Computed values

tetragonal Sr₂RhTaO₆ (I4/m), Rh_{Ta} defect / r²SCAN with HSE06 band edges (remark: further charges may be stable) / relaxation energy (hole capture at charge -2) 0.39 eV / mean phonon energy (hole capture at charge -2) 40 meV / lower bound on the Huang Rhys factor (hole capture at charge -2) 9.6